HSE06 gives Cr3Cl5F (space group Cmmm, no. 65) a size of the largest magnetic moment inside any chromium atomic sphere of 3.45 μB.

G0W0+BSE gives zinc zirconate (space group Pnma, no. 62) an index of refraction n at a wavelength of 589 nm accounting for electron-hole attraction of 2.243.

r2SCAN predicts that PbSnO4 (space group Cmmm, no. 65) has a CBM effective mass of 0.14 m0.

HSE06 predicts that Rb3AcBi2O6 (space group P-3m1, no. 164) has a theoretical smallest valence-to-conduction band separation at the same k-point of 4.27 eV, a theoretical band gap in the presence of spin-orbit coupling of 3.99 eV and a theoretical direct gap Eg,dir with spin-orbit coupling included of 4.14 eV.